Computed values

compound; space group; method; result
Sn2LaSb; P4/mmm, no. 123; DFT (PBEsol); unit-cell volume (4 atoms) 106.8 Å³
MoHf2SiC4; P3m1, no. 156; DFT (PBEsol); unit-cell volume (Z = 1) 107.5 Å³
As4S5 (tetraarsenic pentasulfide); P21, no. 4; r²SCAN+rVV10; unit-cell volume (18 atoms) 465.3 Å³
Ba2Ca3O(O2)4; C2; r2SCAN meta-GGA; unit-cell volume (28 atoms) 405.7 Å³
Al3Cu2Ti; Pm, no. 6; DFT-LDA; "unit-cell volume 82.25 Å³; number of formula units Z 1; volume per atom 13.71 Å³"
RbGe (rubidium monogermanide); P-62m, no. 189; AM05; "unit-cell volume 568.4 Å³; number of formula units Z 6"
VHfTe4; P2/m, no. 10; r²SCAN+rVV10; "unit-cell volume 168.9 Å³; number of formula units Z 1"
CsCaCO3F; P-62m, no. 189; r2SCAN meta-GGA; "unit-cell volume 339.4 Å³; number of formula units Z 3"
RhRu2YSi2; Cmmm, no. 65; DFT (PBEsol); "unit-cell volume 189.2 Å³; number of atoms in the cell 12; volume per atom 15.76 Å³"
RuMoNb; P4/nmm, no. 129; r2SCAN meta-GGA; "unit-cell volume 95.28 Å³; number of atoms in the cell 6"
C26H24Cl6N2O2Pt; P-1, no. 2; r²SCAN+rVV10; "unit-cell volume 657.0 Å³; number of atoms in the cell 61"
ordered AlP0.5As0.5; Cm, no. 8; DFT (PBEsol); unit-cell volume (16 atoms) 347.2 Å³
CaSr; P4/mmm, no. 123; PBEsol+D3(BJ); "unit-cell volume 86.54 Å³; number of formula units Z 1"
TaCsAs2; I-42d, no. 122; HSEsol; unit-cell volume (Z = 4) 592.5 Å³
Pt4AgPdSi2; Cm; DFT (PBEsol); "unit-cell volume (Z = 2) 236.4 Å³; volume per atom 14.77 Å³"
GaAg2PdF6; P-1, no. 2; DFT (PBEsol); "unit-cell volume 131.1 Å³; number of formula units Z 1"
CuCaSi; Imm2, no. 44; r2SCAN meta-GGA; unit-cell volume (12 atoms) 218.8 Å³
Cd8Dy3; R-3m, no. 166; r²SCAN+rVV10; "unit-cell volume (hexagonal axes) 756.4 Å³; number of formula units Z 3; volume per atom 22.92 Å³"
TaRh2; Pnma; r2SCAN meta-GGA; "unit-cell volume 181.3 Å³; number of formula units Z 4"
SnAgTl2Te4; C2, no. 5; r²SCAN+rVV10; "unit-cell volume (16 atoms) 532.3 Å³; volume per atom 33.27 Å³"
Sc4B3Bi; Cmmm, no. 65; r2SCAN meta-GGA; "unit-cell volume 284.5 Å³; number of atoms in the cell 16"
Cr3Pt7; C2/m; r2SCAN meta-GGA; "unit-cell volume (Z = 2) 295.9 Å³; volume per atom 14.80 Å³"
GaKSe2; I-4m2, no. 119; HSE06+D3; "unit-cell volume (8 atoms) 199.4 Å³; volume per atom 24.92 Å³"
ZnFeSc4; P4/mmm, no. 123; MACE-MPA-0 (machine-learned potential); unit-cell volume (Z = 1) 119.5 Å³
RuRhP2; P21/m; r2SCAN meta-GGA; "unit-cell volume 110.0 Å³; number of formula units Z 2; volume per atom 13.75 Å³"
Ta2Pt3Se8; Pbam, no. 55; SevenNet-0+D3(BJ) (machine-learned potential); "unit-cell volume 545.7 Å³; number of atoms in the cell 26; volume per atom 20.99 Å³"
Pb2CaTe3; Immm, no. 71; r²SCAN+rVV10; "unit-cell volume 403.4 Å³; number of atoms in the cell 12"
Hf5In; P-62m; r2SCAN meta-GGA; "unit-cell volume 132.3 Å³; number of atoms in the cell 6; volume per atom 22.05 Å³"
Ru2NiLa6Cl3; C2/m, no. 12; r²SCAN+rVV10; "unit-cell volume 652.1 Å³; number of formula units Z 2"
Pr4ZnSi3; Pmm2; r2SCAN meta-GGA; "unit-cell volume 202.6 Å³; number of formula units Z 1"
Hg22Mg8AgGdTe32; P-42m, no. 111; r²SCAN+rVV10; "unit-cell volume 2211 Å³; number of atoms in the cell 64"
Ba2HgP2; Cmc21; HSE06 hybrid DFT; "unit-cell volume (20 atoms) 611.8 Å³; volume per atom 30.59 Å³"